DFT results

Calculations on Nb<sub>4</sub>CN<sub>3</sub> (space group P2/m) with PBEsol+DMFT yield an electronic heat capacity coefficient γ of 6.960 mJ/(mol K²). With PBEsol+DMFT, we obtain for Ti<sub>2</sub>Ru (space group Fmmm) an electronic heat capacity coefficient γ of 8.334 mJ/(mol K²). Calculations on K3Ce2EuO6 (space group C2/m) with r²SCAN+U yield an energy above hull of 0.0 meV/atom, a states at Fermi level of 1.01 per eV per atom, an unenhanced Sommerfeld coefficient of 28.7 mJ/(mol K²) and a density of 5.08 g/cm³. Calculations on the (1 1 0) surface of IrCo<sub>4</sub> (space group I4/m) (film 7.9 angstroms in thickness) with PBEsol+DMFT yield an electronic heat capacity coefficient γ of 98.90 mJ/(mol K²). With DFT (r2SCAN), we obtain for Ti<sub>3</sub>NbPd (space group C2/m) an energy above hull of 68 meV/atom, a cohesive energy of 5.12 eV/atom, a states at Fermi level of 1.13 per eV per atom, an unenhanced Sommerfeld coefficient of 13.35 mJ/(mol K²) and a density of 6.86 g/cm³. With PET-OMAD-S (machine-learned potential), we obtain for CaCdO<sub>2</sub> (space group R-3m) a lowest optical phonon at the zone centre (negative if imaginary) of 132.0 cm⁻¹, a mean linear thermal expansion coefficient at 300 K of 12.45 10⁻⁶/K, a thermal expansion coefficient across the c axis at 300 K of 5.569 10⁻⁶/K, a thermal expansion coefficient along the c axis at 300 K of 26.21 10⁻⁶/K, a mean Grüneisen parameter at 300 K of 1.663 and a heat capacity at constant pressure at 300 K of 88.32 J/(mol K). Calculations on Pt<sub>2</sub>Ni<sub>3</sub>Si<sub>2</sub> (space group C2/m) with PBEsol+DMFT yield an electronic heat capacity coefficient γ of 8.652 mJ/(mol K²). With DFT (r2SCAN), we obtain for TiFeAs (space group Pnma) an energy above hull of 38 meV/atom, a cohesive energy of 4.74 eV/atom, a states at Fermi level of 0.50 per eV per atom, an unenhanced Sommerfeld coefficient of 3.54 mJ/(mol K²) and a density of 7.00 g/cm³.